Calculated properties

K2MgI2Br2 (space group C2/m) | r²SCAN+rVV10 | volume of the conventional unit cell (Z = 2): 491.8 Å³ | volume per atom: 35.13 Å³
SrAg4Si2 (space group Cmmm) | r2SCAN | volume of the conventional unit cell (Z = 2): 271.3 Å³
iron tungsten oxide (Fe₂WO₆) (space group Cmc2₁) | r²SCAN+U | volume of the conventional unit cell (Z = 4): 520.6 Å³ | volume per atom: 14.46 Å³
Na₂LaBiTeS₃ (space group Pm) | r2SCAN | volume of the conventional unit cell: 215.8 Å³ | number of atoms in the cell: 8
Ba₂SrCaP₂O (space group Cmcm) | SevenNet-0 (machine-learned potential) | volume of the conventional unit cell: 764.8 Å³ | number of formula units Z: 4
CoIrSe2Br4 (space group Fdd2) | r²SCAN+rVV10 | volume of the conventional unit cell: 1527 Å³ | number of formula units Z: 8 | volume per atom: 23.86 Å³
NaAu₃ intermetallic (space group P3m1) | r2SCAN | volume of the conventional unit cell: 248.9 Å³ | number of atoms in the cell: 12 | volume per atom: 20.74 Å³
cadmium thorium fluoride (CdThF₆) (space group C2/m) | r2SCAN | volume of the conventional unit cell (Z = 4): 406.7 Å³
Cu₂SiSeS₂ (space group Imm2) | r2SCAN | volume of the conventional unit cell (12 atoms): 222.4 Å³
Zr2Al (space group Cmcm) | r2SCAN | volume of the conventional unit cell (12 atoms): 248.0 Å³ | volume per atom: 20.67 Å³
CsLiNi₆Sb₂O₁₂ (space group C2/m) | r²SCAN+U | volume of the conventional unit cell (44 atoms): 572.0 Å³
samarium copper silicide (Sm₃CuSi₂) (space group Pnma) | r2SCAN | volume of the conventional unit cell (Z = 4): 565.0 Å³
LaLu₃Te₂SeS (space group Pm) | PET-OMAD-S (machine-learned potential) | volume of the conventional unit cell: 199.4 Å³ | number of atoms in the cell: 8
Sc₅Tl₃ intermetallic (space group I4/mcm) | r2SCAN | volume of the conventional unit cell (32 atoms): 758.1 Å³
B₂AsSb (space group P3m1) | PBEsol | volume of the conventional unit cell (4 atoms): 63.02 Å³
yttrium manganese nickel arsenide (Y₂MnNi₄As₃) (space group P-4m2) | r2SCAN | volume of the conventional unit cell: 156.7 Å³ | number of atoms in the cell: 10 | volume per atom: 15.67 Å³
radium tin oxide (RaSn₃O₄) (space group P-62c) | r2SCAN | volume of the conventional unit cell (16 atoms): 325.8 Å³
Cd₂ZnSSe₂ (space group Cmc2₁) | PET-MAD-S 1.6 (machine-learned potential) | volume of the conventional unit cell (24 atoms): 608.8 Å³ | volume per atom: 25.37 Å³
silver rhenium oxide (AgReO₄) (space group F-43m) | r2SCAN | volume of the conventional unit cell (Z = 4): 792.0 Å³
copper tin arsenide (CuSnAs) (space group R-3m) | r²SCAN+rVV10 | volume of the conventional unit cell (hexagonal axes): 368.2 Å³ | number of formula units Z: 6 | volume per atom: 20.46 Å³
Na₃TaSe₃Te (space group Cmc2₁) | HSE06 | volume of the conventional unit cell: 896.7 Å³ | number of formula units Z: 4
Cd₄SeS₃ (space group Amm2) | MACE-MPA-0 (machine-learned potential) | volume of the conventional unit cell: 458.3 Å³ | number of atoms in the cell: 16 | volume per atom: 28.65 Å³
Ba2ZnSbO6 (space group Fm-3m) | r²SCAN+rVV10 | volume of the conventional unit cell: 543.2 Å³ | number of atoms in the cell: 40
Zr₃Pd₄In₂ intermetallic (space group P-3m1) | PBEsol | volume of the conventional unit cell (9 atoms): 161.1 Å³